CaMgCl4 in P-3m1
functional: PBE+D3(BJ)
unit-cell volume (6 atoms): 148.7 Å³